| compound | symmetry | functional | result |
|---|---|---|---|
| Ga2AlPAs2 | Imm2 | LDA | volume of the unit cell (Z = 2) 258.7 Å³ |
| Zn2CdHgTe3Se | Cm | r²SCAN | unit cell volume (16 atoms) 484.0 Å³; volume per atom 30.25 Å³ |
| CrNi8 | I4/mmm | r²SCAN | unit-cell volume (Z = 2) 193.7 Å³ |
| Pd2MnSn | Fm-3m | PBEsol | unit cell volume (16 atoms) 252.5 Å³ |
| PtBi2 (platinum dibismuthide) | P31m | LDA | unit cell volume 224.7 Å³; number of atoms in the cell 9 |
| BaScMnO4 | Pnma | PBE+U | cell volume (Z = 4) 495.9 Å³; volume per atom 17.71 Å³ |
| C15H7F3N2OS | P-1 | r2SCAN+rVV10 | cell volume V (58 atoms) 660.6 Å³; volume per atom 11.39 Å³ |
| cubic perovskite PZO | - | PBEsol | unit cell volume (Z = 1) 70.92 Å³ |
| TaMo | Cmmm | EAM (force field) | cell volume V (4 atoms) 66.55 Å³ |
| GaIBr4Cl4 | C2 | rev-vdW-DF2 | unit cell volume 642.6 Å³; number of formula units Z 2 |
| BaTa2O6 | P-31m | HSE06 | unit cell volume 140.9 Å³; number of formula units Z 1; volume per atom 15.66 Å³ |
| Bi2TeO6 | Ccce | MACE-MPA-0+D3(BJ) (machine-learned potential) | unit-cell volume (36 atoms) 526.6 Å³ |